Simulation summary

[HSE06 + spin-orbit coupling] Ba₂Ge (No. 62): undoped conductivity over relaxation time (a, 300 K) = 0.0014 ×10¹⁸ per Ω m s, undoped conductivity over relaxation time (a, 600 K) = 0.091 ×10¹⁸ per Ω m s, undoped conductivity over relaxation time (a, 900 K) = 0.50 ×10¹⁸ per Ω m s, undoped conductivity over relaxation time (b, 300 K) = 0.0033 ×10¹⁸ per Ω m s, undoped conductivity over relaxation time (b, 600 K) = 0.20 ×10¹⁸ per Ω m s, undoped conductivity over relaxation time (b, 900 K) = 1.0 ×10¹⁸ per Ω m s